Compound; Symmetry; Functional; Remark; Magnetic moment per formula unit [μB]
BiSnZnBa; I4/mmm; r2SCAN+rVV10; -; 0.00
CaAl2S4; I422; DFT (r2SCAN); -; 0.00
HfNi2Sb; P63/mmc; DFT-PBEsol; -; 0.00
Ta2SnMnO8; C2/m; B3LYP; another spin order may be lower; 5.00
cubic spinel V2CoO4; -; DFT (r2SCAN); -; 1.00
RuSc2; I4/mmm; DFT-PBE; -; 0.00
Cu3O2; R-3m; DFT (LDA); -; 0.00
RuO2H; P21/c; DFT (r2SCAN); -; 0.00